DFT results

r2SCAN+rVV10 run on Li₅BaCd (P4/mmm, #123) finished: cell volume (7 atoms) = 179.6 Å³, volume per atom = 25.66 Å³
r²SCAN run on ScPdIn₂ (P4/mmm, #123) finished: cell volume V = 79.37 Å³, number of atoms in the cell = 4
PBEsol run on Rb₂SiBrI₅ (I4mm, #107) finished: unit cell volume = 678.0 Å³, number of atoms in the cell = 18
MS-PBEl run on Ag₂CdSiSTe₃ (Cm, #8) finished: unit cell volume = 464.9 Å³, number of atoms in the cell = 16
PET-OMat-S (machine-learned potential) run on La₂Fe₂O₃S₂ (I4/mmm, #139) finished: unit cell volume = 304.4 Å³, number of atoms in the cell = 18
r²SCAN run on Mg₂InBi₂ (P3̄m1, #164) finished: volume of the conventional unit cell (Z = 1) = 150.4 Å³, volume per atom = 30.08 Å³
r²SCAN run on Ca₁₆IrSi₇O₃₂ (Cm, #8) finished: volume of the unit cell (Z = 2) = 1555 Å³
r²SCAN run on Hf₅Ir₂Cu₃AlSn₄ (Imm2, #44) finished: unit-cell volume = 597.3 Å³, number of atoms in the cell = 30, volume per atom = 19.91 Å³